formula & symmetry & functional & result & expt. \\
\hline
tetragonal CrFe2Pd9 & P4/mmm, no. 123 & r²SCAN & energy above the convex hull 16 meV atom⁻¹; atomisation energy per atom 4.29 eV per atom; N(E_F) 0.78 per eV per atom; band-structure Sommerfeld coefficient γ_band 22.2 mJ/(mol K²); volumetric mass density 10.68 g/cm^3 & - \\
rhombohedral Ca3La3YS8 & R-3m, no. 166 & r2SCAN+rVV10 & energy above the convex hull 72 meV atom⁻¹; atomisation energy per atom 5.64 eV per atom; N(E_F) 0.29 per eV per atom; band-structure Sommerfeld coefficient γ_band 10.2 mJ/(mol K²); volumetric mass density 3.86 g/cm^3 & - \\
hexagonal iron monoarsenide (FeAs) & P6_3/mmc, no. 194 & r²SCAN & energy above the convex hull 48 meV atom⁻¹; atomisation energy per atom 3.83 eV per atom; N(E_F) 0.53 per eV per atom; band-structure Sommerfeld coefficient γ_band 2.48 mJ/(mol K²); volumetric mass density 7.20 g/cm^3 & FeAs (Pnma): density = 7.83 g/cm³ (298 K) \\
CaLaPd5P2 & P4/mmm & r²SCAN & energy above the convex hull 66 meV atom⁻¹; atomisation energy per atom 4.63 eV per atom; N(E_F) 0.18 per eV per atom; band-structure Sommerfeld coefficient γ_band 3.78 mJ/(mol K²); volumetric mass density 8.23 g/cm^3 & - \\
monoclinic Zn2Sb & C2/m, no. 12 & r²SCAN & energy above the convex hull 157 meV atom⁻¹; atomisation energy per atom 1.72 eV per atom; N(E_F) 0.32 per eV per atom; band-structure Sommerfeld coefficient γ_band 2.28 mJ/(mol K²); volumetric mass density 7.02 g/cm^3; heat of formation with spin-orbit effects included 0.108 eV per atom & - \\
rhombohedral SrNpAs2 & R-3m, no. 166 & r2SCAN+rVV10 & energy above the convex hull 0.0 meV atom⁻¹; atomisation energy per atom 4.59 eV per atom; N(E_F) 0.32 per eV per atom; band-structure Sommerfeld coefficient γ_band 3.00 mJ/(mol K²); volumetric mass density 7.09 g/cm^3; heat of formation with spin-orbit effects included -1.332 eV per atom & - \\
rhombohedral Mg2Rh3In2 & R-3m, no. 166 & r²SCAN & energy above the convex hull 107 meV atom⁻¹; atomisation energy per atom 3.96 eV per atom; N(E_F) 0.39 per eV per atom; band-structure Sommerfeld coefficient γ_band 6.44 mJ/(mol K²); volumetric mass density 7.91 g/cm^3 & - \\
MgRh4Sn3 & I4/mmm & r²SCAN & energy above the convex hull 98 meV atom⁻¹; atomisation energy per atom 4.64 eV per atom; N(E_F) 0.44 per eV per atom; band-structure Sommerfeld coefficient γ_band 8.40 mJ/(mol K²); volumetric mass density 10.1 g/cm^3; heat of formation with spin-orbit effects included -0.475 eV per atom & - \\
cubic Ba3Rh4Ga4 & I-43m, no. 217 & r²SCAN & energy above the convex hull 71 meV atom⁻¹; atomisation energy per atom 4.19 eV per atom; N(E_F) 0.77 per eV per atom; band-structure Sommerfeld coefficient γ_band 19.8 mJ/(mol K²); volumetric mass density 7.44 g/cm^3 & - \\
LaPdPt4 & F-43m & r²SCAN & energy above the convex hull 61 meV atom⁻¹; atomisation energy per atom 5.87 eV per atom; N(E_F) 0.39 per eV per atom; band-structure Sommerfeld coefficient γ_band 5.58 mJ/(mol K²); volumetric mass density 15.57 g/cm^3; heat of formation with spin-orbit effects included -0.723 eV per atom & - \\
hexagonal BaRh2Al9 & P6/mmm, no. 191 & r²SCAN & energy above the convex hull 0.0 meV atom⁻¹; atomisation energy per atom 4.38 eV per atom; N(E_F) 0.13 per eV per atom; band-structure Sommerfeld coefficient γ_band 3.6 mJ/(mol K²); volumetric mass density 4.24 g/cm^3 & - \\
tetragonal ScV2Pt9 & P4/mmm, no. 123 & r²SCAN & energy above the convex hull 5 meV atom⁻¹; atomisation energy per atom 6.09 eV per atom; N(E_F) 0.87 per eV per atom; band-structure Sommerfeld coefficient γ_band 24.7 mJ/(mol K²); volumetric mass density 17.41 g/cm^3; heat of formation with spin-orbit effects included -0.699 eV per atom & - \\
tetragonal YTiSn & P4/nmm, no. 129 & r²SCAN & energy above the convex hull 0.0 meV atom⁻¹; atomisation energy per atom 4.66 eV per atom; N(E_F) 0.40 per eV per atom; band-structure Sommerfeld coefficient γ_band 2.79 mJ/(mol K²); volumetric mass density 5.85 g/cm^3; heat of formation with spin-orbit effects included -0.643 eV per atom & - \\
Ti3SnN2 & P63/mmc & r²SCAN & energy above the convex hull 33 meV atom⁻¹; atomisation energy per atom 5.88 eV per atom; N(E_F) 0.60 per eV per atom; band-structure Sommerfeld coefficient γ_band 8.52 mJ/(mol K²); volumetric mass density 6.37 g/cm^3; heat of formation with spin-orbit effects included -1.402 eV per atom & - \\
triclinic Ru2Sn13 & P-1, no. 2 & r²SCAN & energy above the convex hull 166 meV atom⁻¹; atomisation energy per atom 3.57 eV per atom; N(E_F) 0.39 per eV per atom; band-structure Sommerfeld coefficient γ_band 13.8 mJ/(mol K²); volumetric mass density 7.56 g/cm^3; heat of formation with spin-orbit effects included 0.096 eV per atom & - \\
trigonal La9Al3N2 & P-3m1, no. 164 & r²SCAN & energy above the convex hull 44 meV atom⁻¹; atomisation energy per atom 4.64 eV per atom; N(E_F) 0.60 per eV per atom; band-structure Sommerfeld coefficient γ_band 19.9 mJ/(mol K²); volumetric mass density 5.77 g/cm^3 & - \\
monoclinic CsAgCuCl4 & P2_1/m, no. 11 & r2SCAN+rVV10 & energy above the convex hull 69 meV atom⁻¹; atomisation energy per atom 3.08 eV per atom; N(E_F) 0.21 per eV per atom; band-structure Sommerfeld coefficient γ_band 3.43 mJ/(mol K²); volumetric mass density 4.02 g/cm^3 & - \\
orthorhombic Gd3Ru & Pnma, no. 62 & r²SCAN & energy above the convex hull 0.0 meV atom⁻¹; atomisation energy per atom 4.82 eV per atom; N(E_F) 0.78 per eV per atom; band-structure Sommerfeld coefficient γ_band 7.32 mJ/(mol K²); volumetric mass density 8.69 g/cm^3 & - \\
LaMgSn2 & P4/mmm & r²SCAN & energy above the convex hull 63 meV atom⁻¹; atomisation energy per atom 3.61 eV per atom; N(E_F) 0.56 per eV per atom; band-structure Sommerfeld coefficient γ_band 5.28 mJ/(mol K²); volumetric mass density 6.16 g/cm^3; heat of formation with spin-orbit effects included -0.577 eV per atom & - \\
monoclinic V2RhGe & P2_1/m, no. 11 & r²SCAN & energy above the convex hull 49 meV atom⁻¹; atomisation energy per atom 5.10 eV per atom; N(E_F) 0.72 per eV per atom; band-structure Sommerfeld coefficient γ_band 6.80 mJ/(mol K²); volumetric mass density 8.41 g/cm^3 & - \\
tetragonal ErCoC & P4_2/mmc, no. 131 & r²SCAN & energy above the convex hull 0.0 meV atom⁻¹; N(E_F) 0.27 per eV per atom; band-structure Sommerfeld coefficient γ_band 1.89 mJ/(mol K²); volumetric mass density 8.94 g/cm^3; total moment (4f moments not included) 0.00 μB per formula unit & - \\
orthorhombic Sc2ZrNi4Ge4 & Immm, no. 71 & r²SCAN & energy above the convex hull 2 meV atom⁻¹; atomisation energy per atom 5.11 eV per atom; N(E_F) 0.57 per eV per atom; band-structure Sommerfeld coefficient γ_band 14.6 mJ/(mol K²); volumetric mass density 7.16 g/cm^3 & - \\
monoclinic NiRhAs6 & C2/m, no. 12 & r²SCAN & energy above the convex hull 31 meV atom⁻¹; atomisation energy per atom 3.74 eV per atom; N(E_F) 0.39 per eV per atom; band-structure Sommerfeld coefficient γ_band 7.28 mJ/(mol K²); volumetric mass density 6.79 g/cm^3 & - \\
Zr3Co2IrGa3 & P-62m & r²SCAN & energy above the convex hull 33 meV atom⁻¹; atomisation energy per atom 5.32 eV per atom; N(E_F) 0.61 per eV per atom; band-structure Sommerfeld coefficient γ_band 13.05 mJ/(mol K²); volumetric mass density 9.06 g/cm^3; heat of formation with spin-orbit effects included -0.631 eV per atom & - \\